First-principles data

formula  space group  functional  result
Sr2Bi2Ti2OF2  I4/mmm  r²SCAN  electric field gradient (EFG) Vzz at oxygen nuclei -2.10 ×10²¹ V/m²; quadrupole asymmetry parameter for oxygen 0.38; magnitude of the O quadrupole coupling constant 1.30 MHz; highest pure quadrupole resonance frequency of oxygen 0.379 MHz; electric field gradient (EFG) Vzz at fluorine nuclei 0.54 ×10²¹ V/m²; quadrupole asymmetry parameter for fluorine 0.18
Fe2TiSi  P4/mmm  r²SCAN  electric field gradient (EFG) Vzz at silicon nuclei 2.80 ×10²¹ V/m²; quadrupole asymmetry parameter for silicon 0.00
Sr2Pb7O16  R-3  r²SCAN  electric field gradient (EFG) Vzz at strontium nuclei -2.42 ×10²¹ V/m²; quadrupole asymmetry parameter for strontium 0.00; magnitude of the Sr quadrupole coupling constant 17.8 MHz; highest pure quadrupole resonance frequency of strontium 2.97 MHz
La3Mg3PdAu2  P-62m  r²SCAN  electric field gradient (EFG) Vzz at lanthanum nuclei -1.71 ×10²¹ V/m²; quadrupole asymmetry parameter for lanthanum 0.67; magnitude of the La quadrupole coupling constant 8.52 MHz; highest pure quadrupole resonance frequency of lanthanum 1.74 MHz; electric field gradient (EFG) Vzz at magnesium nuclei 0.50 ×10²¹ V/m²; quadrupole asymmetry parameter for magnesium 0.62